{"formula": "Nb4ZnC2S", "sg": "P-6m2, no. 187", "xc": "r²SCAN", "volume of the conventional unit cell [Å³]": 113.0, "number of atoms in the cell": 8}
{"formula": "Li2Ti3NbO8", "sg": "P4332, no. 212", "xc": "GGA-PBEsol", "volume of the conventional unit cell (56 atoms) [Å³]": 599.3, "volume per atom [Å³]": 10.70}
{"formula": "Zr2MoPt", "sg": "Fm-3m, no. 225", "xc": "HSE", "volume of the conventional unit cell (Z = 4) [Å³]": 290.0}
{"formula": "Ge3As2Se3", "sg": "R-3m, no. 166", "xc": "r2SCAN+rVV10", "volume of the conventional unit cell (hexagonal axes) [Å³]": 2454, "number of atoms in the cell": 96}
{"formula": "KSrSb", "sg": "Pnma, no. 62", "xc": "r2SCANh", "volume of the conventional unit cell [Å³]": 480.4, "number of atoms in the cell": 12, "volume per atom [Å³]": 40.03}
{"formula": "Cd2BeO3", "sg": "P-421m, no. 113", "xc": "r²SCAN", "volume of the conventional unit cell [Å³]": 802.8, "number of formula units Z": 12}
{"formula": "Sr2Ag", "sg": "I4/mmm, no. 139", "xc": "DFT-LDA", "volume of the conventional unit cell (6 atoms) [Å³]": 202.7}
{"formula": "RbAu4Pb4", "sg": "P42/nmc, no. 137", "xc": "r2SCAN+rVV10", "volume of the conventional unit cell (18 atoms) [Å³]": 500.0}
{"formula": "Os3As2S4", "sg": "P21/c, no. 14", "xc": "r2SCANh", "volume of the conventional unit cell (Z = 2) [Å³]": 290.0}
{"formula": "Bi2S3", "sg": "R-3m, no. 166", "xc": "GGA-PBEsol", "volume of the conventional unit cell (hexagonal axes) [Å³]": 348.8, "number of atoms in the cell": 15}
{"formula": "Ba4GdAs2P2", "sg": "Cmce, no. 64", "xc": "PBE+U", "volume of the conventional unit cell (Z = 4) [Å³]": 1153}
{"formula": "Li5Mn3(PO4)4", "sg": "Pm, no. 6", "xc": "r2SCAN+U", "volume of the conventional unit cell (28 atoms) [Å³]": 289.8}
{"formula": "La4Cu2O", "sg": "I4/mmm, no. 139", "xc": "r2SCAN+rVV10", "volume of the conventional unit cell (Z = 2) [Å³]": 352.5}
{"formula": "LiCu3", "sg": "R-3m, no. 166", "xc": "GGA-PBEsol", "volume of the conventional unit cell (hexagonal axes) [Å³]": 136.6, "number of formula units Z": 3, "volume per atom [Å³]": 11.38}
{"formula": "HfSn3O8", "sg": "P-4m2, no. 115", "xc": "GGA-PBE", "volume of the conventional unit cell (Z = 1) [Å³]": 141.7, "volume per atom [Å³]": 11.80}
{"formula": "Ge2Te3", "sg": "P-31m, no. 162", "xc": "HSEsol", "volume of the conventional unit cell (Z = 2) [Å³]": 284.8}